* RbRaF$_{6}$ [Pm$\bar{3}$]: PBEsol volume of the conventional unit cell 138.5 Å³, number of formula units Z 1, volume per atom 17.31 Å³
* MnFe$_{4}$B$_{2}$P [I4/mcm]: PBE unit-cell volume 307.8 Å³, number of atoms in the cell 32
* Tc$_{3}$Si [P4$_{2}$/n]: PBEsol unit cell volume 437.8 Å³, number of atoms in the cell 32
* Cd$_{6}$S$_{2}$Se$_{3}$Te [P31m]: HSE06 conventional cell volume 344.5 Å³, number of formula units Z 1
* SrLa$_{2}$Ag$_{3}$Au$_{3}$ [P$\bar{6}$2m]: PBEsol cell volume (Z = 1) 214.5 Å³
* Sc3Fe3Si2B [P-62m]: r2SCAN volume of the conventional unit cell (9 atoms) 131.9 Å³, volume per atom 14.66 Å³
* CuCoSn$_{4}$ [I422]: PBEsol unit cell volume (Z = 2) 225.4 Å³
* KNd2CuS4 [Cmcm]: HSE06 unit-cell volume (32 atoms) 794.9 Å³
* Hg$_{3}$Se$_{2}$F$_{2}$ [I2$_{1}$3]: r²SCAN+rVV10 unit cell volume 570.9 Å³, number of atoms in the cell 28, volume per atom 20.39 Å³
* CaLaY2Te4 [P2/m]: PBEsol volume of the unit cell 238.5 Å³, number of formula units Z 1
* Hf$_{2}$Ir$_{2}$Zn [P4/mbm]: r2SCAN volume of the conventional unit cell 179.3 Å³, number of formula units Z 2
* indium(III) antimonide-IV [Cmcm]: HSE12s cell volume V (Z = 12) 675.3 Å³
* GdNbSiN4 [Pnma]: r2SCAN cell volume V (Z = 4) 376.9 Å³, volume per atom 13.46 Å³
* RbBr$_{2}$F [P$\bar{6}$m2]: r2SCAN volume of the conventional unit cell (Z = 1) 141.9 Å³
* Sr2Si3O8 [C2/m]: MACE-MPA-0 (machine-learned potential) unit cell volume (Z = 2) 303.5 Å³
* NiNb$_{2}$S$_{4}$TeSe [P$\bar{1}$]: r²SCAN+D3(BJ) unit cell volume (18 atoms) 369.3 Å³, volume per atom 20.52 Å³
* Cs2LiAgBr3Cl [P4mm]: r2SCAN volume of the unit cell 272.7 Å³, number of atoms in the cell 8
* CoPt$_{4}$Ge$_{3}$ [I4/mmm]: PBEsol unit cell volume (Z = 2) 237.4 Å³
* platinum monosulfide [P4$_{2}$/mmc]: PBEsol unit cell volume (4 atoms) 73.15 Å³
* LuNi$_{2}$Al [F$\bar{4}$3m]: r2SCAN conventional cell volume 239.4 Å³, number of formula units Z 4, volume per atom 14.96 Å³
* YSc$_{2}$Rh [Pnma]: r2SCAN unit-cell volume (16 atoms) 372.2 Å³
* LaSbS$_{3}$ [Pnma]: r2SCAN volume of the unit cell (20 atoms) 501.2 Å³
* TaMoIr$_{2}$ [Pmmm]: PBEsol volume of the conventional unit cell 60.24 Å³, number of atoms in the cell 4
* HfTiNi$_{6}$ [P$\bar{6}$m2]: PET-OMat-S (machine-learned potential) cell volume V 98.21 Å³, number of formula units Z 1